Computed values

| formula | space group | method | result |
|---|---|---|---|
| CoNiPdPt | I-4m2 | DFT (r2SCAN) | plasma frequency 5.90 eV; rms Fermi velocity 4.88 ×10⁵ m/s; resistivity times mean free path 9.26 ×10⁻¹⁶ Ω m²; lowest plasma frequency 5.81 eV; highest plasma frequency 6.06 eV; resistivity times mean free path along best axis 9.21 ×10⁻¹⁶ Ω m² |
| Mg5Ge2Bi2 | Cmce | DFT (r2SCAN) | plasma frequency 3.11 eV; rms Fermi velocity 5.73 ×10⁵ m/s; resistivity times mean free path 31.8 ×10⁻¹⁶ Ω m²; lowest plasma frequency 1.92 eV; highest plasma frequency 3.71 eV; resistivity times mean free path along best axis 21.7 ×10⁻¹⁶ Ω m² |
| V2MnCo3Ga2 | Pn-3m | DFT (r2SCAN) | plasma frequency 2.04 eV; rms Fermi velocity 2.67 ×10⁵ m/s; resistivity times mean free path 33.3 ×10⁻¹⁶ Ω m²; spin polarisation of current 100 % |
| Ta3GeC2 | P63/mmc | DFT (r2SCAN) | plasma frequency 4.76 eV; rms Fermi velocity 5.59 ×10⁵ m/s; resistivity times mean free path 13.2 ×10⁻¹⁶ Ω m²; lowest plasma frequency 4.60 eV; highest plasma frequency 4.84 eV; resistivity times mean free path along best axis 12.4 ×10⁻¹⁶ Ω m² |
| Am2ON | R-3m | DFT (r2SCAN) | plasma frequency 2.32 eV; rms Fermi velocity 2.34 ×10⁵ m/s; resistivity times mean free path 22.0 ×10⁻¹⁶ Ω m²; lowest plasma frequency 1.99 eV; highest plasma frequency 2.47 eV; resistivity times mean free path along best axis 19.3 ×10⁻¹⁶ Ω m² |
| AlTi2V2N3 | P63/mmc | DFT (r2SCAN) | plasma frequency 1.74 eV; rms Fermi velocity 2.19 ×10⁵ m/s; resistivity times mean free path 40.0 ×10⁻¹⁶ Ω m²; lowest plasma frequency 1.01 eV; highest plasma frequency 2.01 eV; resistivity times mean free path along best axis 31.2 ×10⁻¹⁶ Ω m² |
| Ca2AgAu4Si3 | P-4m2 | DFT (r2SCAN) | plasma frequency 5.10 eV; rms Fermi velocity 7.58 ×10⁵ m/s; resistivity times mean free path 15.1 ×10⁻¹⁶ Ω m²; lowest plasma frequency 4.74 eV; highest plasma frequency 5.27 eV; resistivity times mean free path along best axis 13.8 ×10⁻¹⁶ Ω m² |
| Ta3WCr8 | P3m1 | DFT (r2SCAN) | plasma frequency 2.93 eV; rms Fermi velocity 2.23 ×10⁵ m/s; resistivity times mean free path 13.4 ×10⁻¹⁶ Ω m²; lowest plasma frequency 2.92 eV; highest plasma frequency 2.95 eV; resistivity times mean free path along best axis 12.5 ×10⁻¹⁶ Ω m² |
| Nb4Mo3Cr | P4/mmm | DFT (r2SCAN) | plasma frequency 6.37 eV; rms Fermi velocity 5.91 ×10⁵ m/s; resistivity times mean free path 8.07 ×10⁻¹⁶ Ω m²; lowest plasma frequency 5.13 eV; highest plasma frequency 6.91 eV; resistivity times mean free path along best axis 6.85 ×10⁻¹⁶ Ω m² |
| Y6In5Ga | Cmmm | DFT (r2SCAN) | plasma frequency 3.51 eV; rms Fermi velocity 5.17 ×10⁵ m/s; resistivity times mean free path 23.2 ×10⁻¹⁶ Ω m²; lowest plasma frequency 3.38 eV; highest plasma frequency 3.61 eV; resistivity times mean free path along best axis 21.9 ×10⁻¹⁶ Ω m² |
| NiRh2Ir3 | C2/c | DFT (r2SCAN) | plasma frequency 5.32 eV; rms Fermi velocity 3.53 ×10⁵ m/s; resistivity times mean free path 6.98 ×10⁻¹⁶ Ω m²; lowest plasma frequency 4.70 eV; highest plasma frequency 5.74 eV; resistivity times mean free path along best axis 6.22 ×10⁻¹⁶ Ω m² |
| CaFeB4 | Cmmm | DFT (r2SCAN) | plasma frequency 0.63 eV; rms Fermi velocity 2.14 ×10⁵ m/s; resistivity times mean free path 328 ×10⁻¹⁶ Ω m²; lowest plasma frequency 0.39 eV; highest plasma frequency 0.79 eV; resistivity times mean free path along best axis 215 ×10⁻¹⁶ Ω m² |
| La2CuZn3 | Fmmm | DFT (r2SCAN) | plasma frequency 3.79 eV; rms Fermi velocity 4.12 ×10⁵ m/s; resistivity times mean free path 15.4 ×10⁻¹⁶ Ω m²; lowest plasma frequency 3.72 eV; highest plasma frequency 3.84 eV; resistivity times mean free path along best axis 15.0 ×10⁻¹⁶ Ω m² |
| PrPdSb | P6_3/mmc | DFT (r2SCAN) | plasma frequency 1.75 eV; rms Fermi velocity 2.71 ×10⁵ m/s; resistivity times mean free path 64.2 ×10⁻¹⁶ Ω m²; lowest plasma frequency 1.17 eV; highest plasma frequency 1.98 eV; resistivity times mean free path along best axis 53.0 ×10⁻¹⁶ Ω m² |
| LaRhGa6 | P4/mmm | DFT (r2SCAN) | plasma frequency 4.97 eV; rms Fermi velocity 7.57 ×10⁵ m/s; resistivity times mean free path 15.7 ×10⁻¹⁶ Ω m²; lowest plasma frequency 4.11 eV; highest plasma frequency 5.35 eV; resistivity times mean free path along best axis 13.4 ×10⁻¹⁶ Ω m² |
| Co21In2B6 | Fm-3m | DFT (r2SCAN) | plasma frequency 2.94 eV; rms Fermi velocity 2.00 ×10⁵ m/s; resistivity times mean free path 15.1 ×10⁻¹⁶ Ω m²; spin polarisation of current 62 % |